1. BaSrZrNbO6 [F-43m]: MACE-MPA-0 (machine-learned potential) volume of the unit cell (Z = 4) 580.4 Å³
2. Mg7Ni3O10 [Fdd2]: r2SCAN volume of the unit cell 3002 Å³, number of formula units Z 16, volume per atom 9.380 Å³
3. PdNb2Ti3 [P4/mmm, No. 123]: HSE06 volume of the unit cell 100.0 Å³, number of atoms in the cell 6, volume per atom 16.67 Å³
4. C8H20N6S2 [Cc, No. 9]: r2SCAN+rVV10 volume of the unit cell 1292 Å³, number of atoms in the cell 144
5. Sc6Se2S [P-31m, No. 162]: r2SCAN+rVV10 volume of the unit cell 196.2 Å³, number of atoms in the cell 9
6. ZnAuMg [Pm, No. 6]: PBEsol volume of the unit cell (Z = 2) 97.75 Å³
7. CdSrAsI [R-3m, No. 166]: rVV10 volume of the unit cell (hexagonal axes) 794.0 Å³, number of formula units Z 6
8. Rh2VSn [I4/mmm]: PBE0 volume of the unit cell 121.8 Å³, number of atoms in the cell 8
9. Sr2Te3Se3 [Cm, No. 8]: AM05 volume of the unit cell 453.3 Å³, number of formula units Z 2
10. AlGaAg2Te4 [Fmm2, No. 42]: HSE06 volume of the unit cell 986.0 Å³, number of formula units Z 4, volume per atom 30.81 Å³
11. NiNa3O3 [Cmc2_1, No. 36]: r2SCAN volume of the unit cell (Z = 4) 365.1 Å³
12. AGS (AgGaS2) [Pmn2_1, No. 31]: HSE06 volume of the unit cell (Z = 2) 176.4 Å³
13. Fe2Rb7F11 [C2/c, No. 15]: r2SCAN+U volume of the unit cell (80 atoms) 1514 Å³
14. Zn2PBr [P3m1, No. 156]: PBEsol+D3(BJ) volume of the unit cell (Z = 1) 89.84 Å³
15. GaMgLuS4 [Imma, No. 74]: r2SCAN volume of the unit cell 605.1 Å³, number of atoms in the cell 28
16. ZnLiCsSe2 [I-4m2, No. 119]: r2SCAN volume of the unit cell (Z = 2) 259.9 Å³, volume per atom 25.99 Å³
17. Cu2In5GaP4S4 [I-42m]: MACE-MPA-0 (machine-learned potential) volume of the unit cell (32 atoms) 753.4 Å³
18. Sn2ZnY [P4/mmm, No. 123]: r2SCAN volume of the unit cell (4 atoms) 92.56 Å³, volume per atom 23.14 Å³
19. ZnAuNd2Si2 [P-6m2, No. 187]: r2SCAN volume of the unit cell (Z = 1) 135.9 Å³, volume per atom 22.64 Å³
20. WNbGe2Si2 [Cm, No. 8]: SevenNet-l3i5 (machine-learned potential) volume of the unit cell (Z = 2) 178.4 Å³
21. face-centered cubic elemental silver: PBEsol volume of the unit cell (4 atoms) 66.46 Å³
22. CsHf5N6 [R-3m]: r2SCAN volume of the unit cell (hexagonal axes) 480.6 Å³, number of atoms in the cell 36
23. V3CrGa2N2 [P3m1]: r2SCAN volume of the unit cell (8 atoms) 93.36 Å³, volume per atom 11.67 Å³
24. CoSr2N2 [I4/mmm, No. 139]: r2SCAN volume of the unit cell 185.5 Å³, number of atoms in the cell 10